Simulation summary

Hf4CN (space group I-4m2)
functional: MACE-MPA-0 (machine-learned potential)
unit cell volume (Z = 2): 190.7 Å³

ordered Rb0.5K0.5Cl (space group #123)
functional: PBE
unit cell volume: 139.9 Å³
number of atoms in the cell: 4
volume per atom: 34.99 Å³

Mn2Co3PtNi2 (space group Pmm2)
functional: PBEsol
unit cell volume: 88.92 Å³
number of formula units Z: 1
volume per atom: 11.11 Å³

Mg3GeSe4 (space group #121)
functional: LDA
unit cell volume (16 atoms): 431.3 Å³

Bi2Se3 (space group #12)
functional: rVV10
unit cell volume (10 atoms): 299.6 Å³
volume per atom: 29.96 Å³

AlCd3Pt4 (space group #69)
functional: SevenNet-0 (machine-learned potential)
unit cell volume: 542.3 Å³
number of atoms in the cell: 32

SnMgSSe (space group #160)
functional: LDA
unit cell volume (hexagonal axes): 258.6 Å³
number of atoms in the cell: 12

In3LuC6N12 (space group #146)
functional: r2SCAN+SOC
unit cell volume (hexagonal axes): 947.5 Å³
number of formula units Z: 3

LaRbO2 (space group #166)
functional: AM05
unit cell volume (hexagonal axes, Z = 3): 235.1 Å³
volume per atom: 19.60 Å³

GaInNAs (space group #156)
functional: PBE+D3(BJ)
unit cell volume: 229.7 Å³
number of formula units Z: 3

HgCsBr3 (space group #221)
functional: PBEsol
unit cell volume: 170.0 Å³
number of formula units Z: 1

CoTb18Pb8I18 (space group #164)
functional: r2SCAN+rVV10
unit cell volume: 1567 Å³
number of atoms in the cell: 45

Au3KS2 (space group #12)
functional: PET-MAD-S 1.6 (machine-learned potential)
unit cell volume: 640.1 Å³
number of atoms in the cell: 24

Ni3Pt4RuSi4 (space group #6)
functional: SevenNet-0 (machine-learned potential)
unit cell volume (Z = 1): 158.6 Å³

IrLa4O7 (space group #12)
functional: vdW-DF-cx
unit cell volume (24 atoms): 366.7 Å³

Al3TiHf2 (space group #194)
functional: r2SCAN
unit cell volume (12 atoms): 215.4 Å³

Cu2PS4 (space group #121)
functional: r2SCAN
unit cell volume (14 atoms): 271.5 Å³

SnCuPdSb (space group #156)
functional: PET-MAD-S 1.6 (machine-learned potential)
unit cell volume (Z = 1): 78.79 Å³

Ba4KSb3O (space group #140)
functional: r2SCAN+rVV10
unit cell volume: 1293 Å³
number of atoms in the cell: 36

KSbTe2 (space group #160)
functional: PBEsol
unit cell volume (hexagonal axes): 418.5 Å³
number of atoms in the cell: 12

MoTiGe4 (space group #12)
functional: SevenNet-0 (machine-learned potential)
unit cell volume: 192.1 Å³
number of atoms in the cell: 12

Zr3CP (space group #63)
functional: r2SCAN
unit cell volume (Z = 4): 333.4 Å³

Mn2PrSiGe (space group #63)
functional: PBEsol
remark: doubtful: the run may have ended in a false, metastable or unconverged electronic or spin state
unit cell volume (20 atoms): 319.4 Å³
volume per atom: 15.97 Å³

ordered PbS0.4Se0.6 (space group #139)
functional: PBEsol
unit cell volume (20 atoms): 547.2 Å³

double perovskite InNaCs2Cl6
functional: PBE
unit cell volume (Z = 4): 1240 Å³

ZrNiZnAl (space group P-3m1)
functional: r2SCAN
unit cell volume (8 atoms): 124.4 Å³

Sn5Pt3Ba2 (space group #72)
functional: r2SCAN
unit cell volume (Z = 4): 1018 Å³
volume per atom: 25.45 Å³

CsCl-type OsHf
functional: PBEsol
unit cell volume (2 atoms): 33.37 Å³

NbYO4 (space group #4)
functional: r2SCAN
unit cell volume: 143.8 Å³
number of atoms in the cell: 12

GaLaSe2 (space group #4)
functional: r2SCAN
unit cell volume: 201.8 Å³
number of formula units Z: 2

Y5Pb3 (space group P63/mcm)
functional: BLYP
unit cell volume (16 atoms): 494.4 Å³

AuPtIrTi (space group #47)
functional: PET-OMat-S (machine-learned potential)
unit cell volume: 62.32 Å³
number of formula units Z: 1